formula, space group, system, method, remark, result
molybdenite (molybdenum(IV) sulfide), P6_3/mmc, Va_S–W_Mo complex, hybrid DFT (HSE06), -, net spin magnetic moment ms at defect charge 0 0 μB; net spin magnetic moment ms at defect charge -1 1 μB
cubic ordered Hf0.25Zr0.75P, Pm-3m, -, DFT (PBEsol), -, lowest optical-branch frequency at the BZ center (negative for an imaginary mode) 87.01 cm^-1
triclinic K2MnSi4O10, P-1, -, r2SCAN+U, -, E above hull 0.0 meV per atom; D_calc 2.72 g/cm³
Ge(SeO3)2, Pa-3, N on O's site, hybrid DFT (HSE06), -, transition level ε(2+/3+) measured from the VBM 0.74 eV; transition level ε(2+/3+) measured down from the CBM 4.35 eV; transition level ε(1-/0) measured from the VBM 2.57 eV; transition level ε(1-/0) measured down from the CBM 2.53 eV
triclinic AgZn3GaS5, P1, -, r2SCAN+rVV10, -, "κL along the highest-κ direction at room temperature (r2SCAN, BTE) 5.52 W/mK"
HfTaC2, R-3m, -, DFT (r2SCAN), -, "in-plane strain for the best match to a 4H-SiC(0001) substrate without symmetry breaking 4.1 %; area of the smallest cell lattice-matched to 4H-SiC(0001) to within 2% 107 Å²; strain ε of the best simple, symmetry-retaining epitaxial fit to 4H-SiC(0001) 4.1 %; in-plane strain for the closest simple match to a 4H-SiC(0001) substrate 4.1 %"
triclinic AgBiP2S6, P-1, "(101)-oriented surface, outermost layer AgS2, subsurface Bi", r2SCAN+rVV10, -, surface energy per unit area 0.34 J m⁻²
monoclinic IrSiS, P2_1/c, -, DFT (r2SCAN), -, ΔEf -0.72 eV atom⁻¹
BaBiPO6, P312, -, DFT (PBEsol), -, me* 0.47 mₑ
monoclinic AgPdF4, P2_1/c, -, DFT (r2SCAN), -, pressure coefficient of the band gap dE_g/dP -14.8 meV/GPa; theoretical slope of Eg versus the natural logarithm of volume 0.81 eV; theoretical volume deformation potential of the minimum direct band gap 0.81 eV; logarithmic derivative of the magnetic moment with respect to volume -0.45; bulk modulus 54.4 GPa
cubic Hf2CoMg, F-43m, -, BEEF-vdW, -, ΔEf 0.30 eV atom⁻¹
monoclinic Ce2UPu3P6, C2/m, -, DFT (r2SCAN), -, magnitude of the spin contribution to the cerium magnetic moment in the presence of SOC 0.78 μB; magnitude of the spin contribution to the uranium magnetic moment in the presence of SOC 2.02 μB; magnitude of the spin contribution to the plutonium magnetic moment in the presence of SOC 4.47 μB; total spin magnetization with SOC 18.46 μB per formula unit
orthorhombic Ag2In4AsPTe4, C222, -, DFT-LDA, doubtful: it includes the strain energy of another functional's geometry, ΔEf -0.18 eV atom⁻¹
monoclinic ordered In0.5Ga0.5S0.5Te0.5, Pm, "ε_biax = +2% in the (001) plane, all other strains zero", DFT (PBEsol), -, lowest optical-branch frequency at the BZ center (negative for an imaginary mode) 40.41 cm^-1
CsCl-type ScRh, -, -, DFT (PBEsol), doubtful: two programs disagree under PBEsol, index of refraction at 589 nm 1.788; extinction coefficient at 193 nm 2.532
monoclinic Ga2SiS5, P2_1/c, -, r2SCAN+rVV10, -, ΔEf -0.77 eV atom⁻¹
F-43m BP(110) on P63/m Si3N4(10-10), -, -, r2SCAN+rVV10, -, work of separation 2.24 J m⁻²; shortest distance across the interface 1.55 angstrom; interface dipole -0.07 eV
LiI(110) (Fm-3m) with a ZrTe2(0001) (P-3m1) overlayer, -, -, r2SCAN+rVV10, this method failed a lab check: work of separation, work of separation 0.19 J m⁻²
CaCo4Ge6, I-42m, -, DFT (r2SCAN), -, imaginary part of the dielectric constant due to interband transitions at 0.5 eV 25; imaginary part of the dielectric constant due to interband transitions at 0.75 eV 13; imaginary part of the dielectric constant due to interband transitions at 1 eV 7.6; imaginary part of the dielectric constant due to interband transitions at 1.25 eV 9.3; imaginary part of the dielectric constant due to interband transitions at 1.5 eV 14; imaginary part of the dielectric constant due to interband transitions at 2 eV 23
trigonal Au4In4BiSb, P-3m1, superlattice period 2 + 2, DFT (PBEsol), -, electronic DOS in a window of about ±0.4 eV centered on the Fermi energy 0.428 states/eV per atom
plumboselite (Pb3O2(SeO3)), Cmc21, electrons, r2SCAN + SOC, -, Seebeck coefficient at 600 K and a carrier concentration of 1e+18 cm⁻³ -607 uV/K; Seebeck coefficient at 600 K and a carrier concentration of 1e+19 cm⁻³ -412 uV/K; Seebeck coefficient at 600 K and a carrier concentration of 1e+20 cm⁻³ -240 uV/K; Seebeck coefficient at 600 K and a carrier concentration of 1e+21 cm⁻³ -116 uV/K
monoclinic HfZr2Pd4As4, Pm, -, r2SCAN + SOC, "The undoped crystal's own electrons and holes change the coefficient by 10 μV/K or more up to 10²⁰ per cm³ at 300 K, up to 10²¹ at 600 K and up to 10²¹ at 900 K, and the second set's often at heavier doping and lower temperature too. Those values, of which some even have their sign reversed, hang on the overlap, and on giving electrons and holes the same relaxation time. r2SCAN can close a real gap. HSE06 gives these bands no gap", electrical conductivity per relaxation time σ/τ of the undoped material at room temperature 18 ×10¹⁸ per Ω m s; electrical conductivity per relaxation time σ/τ of the undoped material at 600 K 21 ×10¹⁸ per Ω m s; electrical conductivity per relaxation time σ/τ of the undoped material at 900 K 23 ×10¹⁸ per Ω m s
LaHfTaO6, P-31c, -, DFT (r2SCAN), -, "high-frequency edge of the phonon DOS 748 cm^-1; average phonon frequency 339 cm^-1; Debye temperature θD from the average phonon frequency 650 K; width of the largest phonon bandgap 52 cm^-1; ZPE 63.1 meV per atom; constant-volume specific heat (Cv, 298 K) 0.293 kJ/(kg K)"
monoclinic Sr2CaSnTe4, P2/m, -, r2SCAN+rVV10, -, atomic volume 34.7 Å3/atom